Simulation summary

rhombohedral BiI3 (R-3) | r²SCAN+D4 | frequency of the lowest Γ-point optical mode: 34 cm⁻¹ | frequency of the highest optical mode at the Γ point (LO–TO splitting included): 149 cm⁻¹ | smallest principal static dielectric constant: 5.74
K$_{2}$V$_{3}$O$_{8}$ fresnoite | DFT (r2SCAN) | frequency of the lowest Γ-point optical mode: 44 cm⁻¹